compound, space group, functional, remark, result
CsClF, I4/mmm, GGA-PBEsol, -, unit cell volume (12 atoms) 334.2 Å³
W2Mo2S5Se3, P3m1, GFN1-xTB (tight binding), doubtful: it relaxed to a cell whose proportions differ from the given one's by over 8%, unit cell volume (12 atoms) 215.8 Å³; volume per atom 17.98 Å³